Simulation summary

Within GGA-PBEsol, Hf3TaPd2 (P4mm) is found to have a cell volume V (6 atoms) of 110.6 Å³. Within r2SCAN+D3(BJ), LuHBr2 (P63/mmc, #194) is found to have a unit cell volume (Z = 2) of 167.6 Å³. Y4ZrNi25 (Cmmm) was studied in GGA-PBE, where its unit cell volume (Z = 2) equals 801.6 Å³. Ni4ZrHf2As4 (I-42m, #121) was studied in GGA-PBEsol, where its cell volume equals 372.6 Å³, its number of atoms in the cell equals 22 and its volume per atom equals 16.94 Å³. GaPtLaAl2 (I4mm, #107) was studied in GGA-PBEsol, where its cell volume V (Z = 2) equals 196.9 Å³ and its volume per atom equals 19.69 Å³. Within SevenNet-l3i5 (machine-learned potential), Ga6WTi (C2/m, #12) (remark: doubtful: it relaxed to a cell whose proportions differ from the given one's by over 8%) is found to have a cell volume of 248.1 Å³ and a number of formula units Z of 2. Within SevenNet-l3i5 (machine-learned potential), NbTaTiC3 (I4mm, #107) is found to have a cell volume V (12 atoms) of 132.2 Å³. Within EAM (force field), PtPd5 (C2/m) is found to have a cell volume V of 175.3 Å³, a number of formula units Z of 2 and a volume per atom of 14.61 Å³. FeCu2F6 (P-1, #2) was studied in r2SCAN+U, where its conventional cell volume (18 atoms) equals 210.2 Å³. NaLaSn2(P2Se6)(P2S6) (P1) was studied in r²SCAN, where its unit cell volume (20 atoms) equals 500.6 Å³. Within r²SCAN, SrAg2Te2 (P-3m1) is found to have a unit cell volume (5 atoms) of 147.4 Å³. Within r²SCAN, Ca3Ga8 (Immm) is found to have a unit cell volume of 467.9 Å³ and a number of atoms in the cell of 22. Th3Lu2C (R-3m, #166) was studied in r²SCAN, where its volume of the conventional unit cell (hexagonal axes) equals 470.5 Å³ and its number of formula units Z equals 3. Within r2SCAN-L, L12 AuCu3 (Pm-3m, #221) is found to have a unit cell volume (Z = 1) of 53.49 Å³ and a volume per atom of 13.37 Å³. Within PBE+U, Al7EuGe3 (R-3c, #167) is found to have a cell volume (hexagonal axes, Z = 6) of 1327 Å³. Pd2PtTe3Se3 (R3) was studied in HSE, where its volume of the unit cell (hexagonal axes) equals 602.3 Å³ and its number of atoms in the cell equals 27.